In$_3$SbS$_2$ in Pmn2$_1$, orthorhombic
functional: r2SCAN+rVV10
conventional cell volume: 294.5 Å³
number of atoms in the cell: 12

SnGe$_5$Pb$_2$ in R3m, rhombohedral
functional: HSE12
cell volume (hexagonal axes): 700.4 Å³
number of formula units Z: 3

AuCu3-type ScGa$_3$
functional: DFT (PBEsol)
volume of the conventional unit cell: 66.52 Å³
number of atoms in the cell: 4

IrSe$_2$ in Pnma, orthorhombic
functional: hybrid DFT (HSE06)
unit cell volume (24 atoms): 467.3 Å³

Ba2SrCaSe4 in P2/m
functional: AM05
unit cell volume: 253.4 Å³
number of atoms in the cell: 8

PbCdGeS$_4$ in I$\bar{4}$, tetragonal
functional: DFT (PBEsol)
cell volume V: 380.5 Å³
number of atoms in the cell: 14

HfSn2S4 in Pnma
functional: r2SCAN+rVV10
unit cell volume: 662.8 Å³
number of atoms in the cell: 28

CsPdF$_3$ in I4/mcm, tetragonal
functional: DFT (r2SCAN)
cell volume V (Z = 4): 358.6 Å³

AgInS2 in R-3m
functional: PET-OMat-S (machine-learned potential)
conventional cell volume (hexagonal axes, Z = 3): 243.8 Å³

K2RuN2 in I4/mmm
functional: DFT (PBE)
volume of the conventional unit cell (Z = 2): 220.8 Å³

Ca$_2$ZrO$_3$ in C2/m, monoclinic
functional: DFT (r2SCAN)
conventional cell volume: 1338 Å³
number of atoms in the cell: 96

WMn3Al4Si4 in C2/m
functional: DFT (r2SCAN)
conventional cell volume: 607.7 Å³
number of formula units Z: 4
volume per atom: 12.66 Å³

InGaAsP in I2$_1$2$_1$2$_1$, orthorhombic
functional: PBEsol+D3
unit cell volume: 378.6 Å³
number of formula units Z: 4

SrPbTi$_2$O$_6$ in P4/mmm, tetragonal
functional: DFT (PBE)
volume of the conventional unit cell: 123.5 Å³
number of atoms in the cell: 10

Ga$_2$TeSe$_2$ in P1, triclinic
functional: hybrid DFT (HSE06)
conventional cell volume: 277.5 Å³
number of atoms in the cell: 10

Cu$_2$CdPbO$_4$ in P4mm, tetragonal
functional: rev-vdW-DF2
cell volume (Z = 1): 117.1 Å³

LaTi2Ga4 in I4/mmm
functional: SOGGA
unit-cell volume (Z = 2): 250.6 Å³
volume per atom: 17.90 Å³

Sc3Fe2Cu6Ni in R-3m
functional: DFT (PBEsol)
volume of the unit cell (hexagonal axes, Z = 3): 491.9 Å³

Ti$_3$Co$_4$ in I4/mmm, tetragonal
functional: GAM
unit cell volume: 187.1 Å³
number of atoms in the cell: 14

NdBiAl2O6 in Imm2
functional: hybrid DFT (HSE06)
unit cell volume (20 atoms): 213.0 Å³

BaMgAs$_2$ in P$\bar{6}$m2, hexagonal
functional: DFT (PBEsol)
cell volume: 109.6 Å³
number of formula units Z: 1

Nb$_2$V$_4$N$_3$ in C2, monoclinic
functional: hybrid DFT (HSE06)
unit cell volume: 201.3 Å³
number of atoms in the cell: 18
volume per atom: 11.18 Å³

Ta$_8$Au in C2/m, monoclinic
functional: EAM (force field)
unit cell volume: 327.6 Å³
number of formula units Z: 2

CuNiSn8 in C222
functional: DFT (PBE)
unit cell volume: 486.4 Å³
number of atoms in the cell: 20

Ru$_3$CoPt$_2$Ni$_2$ in Pmmm, orthorhombic
functional: DFT (PBEsol)
unit cell volume (Z = 1): 101.7 Å³

Pb$_2$HfTiO$_6$ in P4/mmm, tetragonal
functional: DFT (LDA)
volume of the unit cell: 127.1 Å³
number of formula units Z: 1

Nb$_2$AuC in R$\bar{3}$m, rhombohedral
functional: hybrid DFT (HSE06)
cell volume (hexagonal axes): 178.3 Å³
number of formula units Z: 3

CoNiB2 in P4/mmm
functional: DFT (LDA)
unit cell volume: 29.71 Å³
number of formula units Z: 1

BaLaCoO$_4$ in I4mm, tetragonal
functional: DFT (PBEsol)
unit-cell volume (Z = 2): 192.2 Å³
volume per atom: 13.73 Å³

Hf$_5$Hg in P4/mmm, tetragonal
functional: MS2
cell volume: 126.9 Å³
number of atoms in the cell: 6

TiPtO$_4$ in C2/m, monoclinic
functional: r2SCAN+D3(BJ)
volume of the conventional unit cell: 139.6 Å³
number of atoms in the cell: 12

Zr$_2$HfCu$_3$ in P4/mmm, tetragonal
functional: r2SCAN+rVV10
volume of the conventional unit cell (6 atoms): 101.3 Å³